At the HSE06+SOC level, holes in BaAgAuSiTe4 (space group C2) shows a largest ratio of power factor to scattering time at 300 K of 3.3 ×10¹⁰ W/(m K² s), a largest ratio of power factor to scattering time at 600 K of 8.6 ×10¹⁰ W/(m K² s) and a largest ratio of power factor to scattering time at 900 K of 14 ×10¹⁰ W/(m K² s).

According to r2SCAN+SOC, electrons in BaLa2O4 (space group Cmcm) has a largest ratio of power factor to scattering time at 300 K of 3.8 ×10¹⁰ W/(m K² s), a largest ratio of power factor to scattering time at 600 K of 10 ×10¹⁰ W/(m K² s) and a largest ratio of power factor to scattering time at 900 K of 19 ×10¹⁰ W/(m K² s).

At the HSE06+SOC level, conduction electrons in C6H18O8P2Zn (space group C2/c) shows a largest ratio of power factor to scattering time at 300 K of 5.7 ×10¹⁰ W/(m K² s), a largest ratio of power factor to scattering time at 600 K of 12 ×10¹⁰ W/(m K² s) and a largest ratio of power factor to scattering time at 900 K of 16 ×10¹⁰ W/(m K² s).

At the HSE06+SOC level, holes in calcium pyrotantalate (Ca2Ta2O7) (space group Cmc21) shows a largest ratio of power factor to scattering time at 300 K of 13 ×10¹⁰ W/(m K² s), a largest ratio of power factor to scattering time at 600 K of 21 ×10¹⁰ W/(m K² s) and a largest ratio of power factor to scattering time at 900 K of 26 ×10¹⁰ W/(m K² s).

According to r2SCAN+SOC, conduction electrons in SrZn(OH)4·H2O (space group P-1) has a largest ratio of power factor to scattering time at 300 K of 2.8 ×10¹⁰ W/(m K² s), a largest ratio of power factor to scattering time at 600 K of 7.9 ×10¹⁰ W/(m K² s) and a largest ratio of power factor to scattering time at 900 K of 14 ×10¹⁰ W/(m K² s).

At the r2SCAN+SOC level, holes in PSbSnZn (space group Cc) (remark: The undoped crystal's own electrons and holes change the coefficient by 10 μV/K or more up to 10¹⁸ per cm³ at 600 K and up to 10¹⁹ at 900 K, and the second set's often at heavier doping and lower temperature too. Those values hang on the gap, and on giving electrons and holes the same relaxation time. r2SCAN usually makes a gap too narrow. HSE06 gives these bands a gap of 0.91 eV) shows a largest ratio of power factor to scattering time at 300 K of 5.7 ×10¹⁰ W/(m K² s), a largest ratio of power factor to scattering time at 600 K of 22 ×10¹⁰ W/(m K² s) and a largest ratio of power factor to scattering time at 900 K of 45 ×10¹⁰ W/(m K² s).

According to HSE06+SOC, holes in Ag2CdS2Se2Sn (space group Fmm2) has a maximum power factor per unit relaxation time (PF/τ) for Seebeck magnitudes ≥ 100 μV/K at 300 K of 7.8 ×10¹⁰ W/(m K² s).

At the r2SCAN+SOC level, holes in AgHgSbSe2 (space group P21/m) (remark: The undoped crystal's own electrons and holes change the coefficient by 10 μV/K or more up to 10¹⁸ per cm³ at 300 K, up to 10¹⁹ at 600 K and up to 10²⁰ at 900 K, and the second set's often at heavier doping and lower temperature too. Those values, of which some even have their sign reversed, hang on the gap, and on giving electrons and holes the same relaxation time. r2SCAN usually makes a gap too narrow. HSE06 gives these bands a gap of 0.33 eV) shows a largest ratio of power factor to scattering time at 300 K of 12 ×10¹⁰ W/(m K² s), a largest ratio of power factor to scattering time at 600 K of 37 ×10¹⁰ W/(m K² s) and a largest ratio of power factor to scattering time at 900 K of 61 ×10¹⁰ W/(m K² s).

According to r2SCAN+SOC, conduction electrons in SSb2Se2 (space group R3m) (remark: The undoped crystal's own electrons and holes change the coefficient by 10 μV/K or more up to 10¹⁸ per cm³ at 600 K and up to 10¹⁹ at 900 K, and the second set's often at heavier doping and lower temperature too. Those values hang on the gap, and on giving electrons and holes the same relaxation time. r2SCAN usually makes a gap too narrow. HSE06 gives these bands a gap of 0.55 eV) has a maximum power factor per unit relaxation time (PF/τ) for Seebeck magnitudes ≥ 100 μV/K at 300 K of 2.9 ×10¹⁰ W/(m K² s) and a maximum power factor per unit relaxation time (PF/τ) for Seebeck magnitudes ≥ 100 μV/K at 600 K of 9.2 ×10¹⁰ W/(m K² s).

According to HSE06+SOC, conduction electrons in Cu2Se2SiTe2Zn (space group Fmm2) has a largest ratio of power factor to scattering time at 300 K of 2.7 ×10¹⁰ W/(m K² s), a largest ratio of power factor to scattering time at 600 K of 9.5 ×10¹⁰ W/(m K² s) and a largest ratio of power factor to scattering time at 900 K of 22 ×10¹⁰ W/(m K² s).

At the r2SCAN+SOC level, conduction electrons in AlGaSrTe4 (space group P4/nbm) shows a maximum power factor per unit relaxation time (PF/τ) for Seebeck magnitudes ≥ 100 μV/K at 300 K of 2.1 ×10¹⁰ W/(m K² s), a maximum power factor per unit relaxation time (PF/τ) for Seebeck magnitudes ≥ 100 μV/K at 600 K of 5.8 ×10¹⁰ W/(m K² s) and a maximum power factor per unit relaxation time (PF/τ) for Seebeck magnitudes ≥ 100 μV/K at 900 K of 16 ×10¹⁰ W/(m K² s).

At the r2SCAN+SOC level, holes in 21R-carborundum (space group R3m) shows a largest ratio of power factor to scattering time at 300 K of 11 ×10¹⁰ W/(m K² s).